Q: What does AMSET (on r2SCAN's bands) give for rhombohedral HgCd4S5 (R3m)?
A: The mobility of electrons in the cell is 266.7 cm²/(V s) and the mobility of holes in the cell is 10.1 cm²/(V s).